Calculated properties

1. Ir₃NiO₆ (space group P2/m): r²SCAN μ_0M 0.17 T, spin polarization at E_F 50 %
2. Cs₂O₁₂PuU₃ (space group R-3m): r²SCAN μ_0M 0.13 T
3. F₈Pb₂U (space group I4/mmm): r2SCAN+U μ_0M 0.12 T
4. La₂Mg₂Ni₁₅ (space group R-3m): r²SCAN μ_0M 0.25 T, spin polarization at E_F -52 %
5. (NH₄)₂Ni(SO₄)₂·6H₂O (space group P2₁/c): r2SCAN+U+rVV10 μ_0M 0.072 T
6. BaC₂O₆Rb (space group C2/c): r²SCAN μ_0M 0.067 T, spin polarization at E_F -100 %
7. Pd5Cu (space group C2/m): r²SCAN μ_0M 0.18 T, spin polarization at E_F -45 %
8. AcNpO₂P (space group Cmcm): r²SCAN μ_0M 0.36 T
9. TlYPuCl6 (space group P-31c): r2SCAN+U μ_0M 0.23 T
10. Na2LiCe3S6 (space group C2/m): r²SCAN μ_0M 0.12 T
11. Cs3Rh2O4 (space group Cmcm): r²SCAN μ_0M 0.18 T
12. Mn₅Ti₄V₃ (space group Amm2): r²SCAN μ_0M 0.28 T, spin polarization at E_F -2 %
13. CsBePuS3 (space group P21/m): r2SCAN+rVV10 μ_0M 0.35 T
14. Sr10Bi3Sb3 (space group P-62m): r2SCAN+rVV10 μ_0M 0.038 T, spin polarization at E_F 21 %
15. Hf6Co23 (space group Fm-3m): r²SCAN μ_0M 1.05 T, spin polarization at E_F -29 %; vs measured: saturation moment per atom 0.523 μB (Th6Mn23 type)
16. Br₂ClU (space group Cmcm): r2SCAN+rVV10 μ_0M 0.30 T
17. Mn₂Se₃ (space group R-3m): r2SCAN+rVV10 μ_0M 0.90 T, spin polarization at E_F 100 %
18. CeRb₃Te₆Y₂ (space group C2/m): r2SCAN+rVV10 μ_0M 0.026 T
19. Ga₂MnRu₃ (space group Cmmm): r²SCAN μ_0M 0.37 T, spin polarization at E_F 33 %
20. SrNp2S5 (space group P21/c): r²SCAN μ_0M 0.38 T
21. Fe₂TaV (space group P4/mmm): r²SCAN μ_0M 0.46 T, spin polarization at E_F 29 %
22. Rh₂Sb₂Sr (space group I4/mmm): r²SCAN μ_0M 0.093 T, spin polarization at E_F -7 %
23. Al₂Ni₉V (space group P4/mmm): r²SCAN μ_0M 0.070 T, spin polarization at E_F -75 %
24. CeH₄Ni (space group P2₁/m): r²SCAN μ_0M 0.21 T
25. Ni2Pd5Au5 (space group C2/m): r²SCAN μ_0M 0.16 T, spin polarization at E_F -48 %
26. C₆H₁₂CuN₆O₁₀ (space group P-1): r2SCAN+U+rVV10 μ_0M 0.037 T
27. Ni2Rh5Pt2 (space group C2/m): r²SCAN μ_0M 0.57 T, spin polarization at E_F -7 %
28. K3TlU2Se6 (space group C2/m): r2SCAN+rVV10 μ_0M 0.13 T
29. KLi₆O₆Rh (space group R-3m): r²SCAN μ_0M 0.17 T, spin polarization at E_F -100 %
30. NbFeIr (space group Imma): r²SCAN μ_0M 0.60 T, spin polarization at E_F -5 %
31. Gd₄O₁₉Ru₆ (space group I23): r²SCAN μ_0M 1.24 T, spin polarization at E_F -100 %
32. Br₆CsLiPu (space group P-31c): r2SCAN+U μ_0M 0.13 T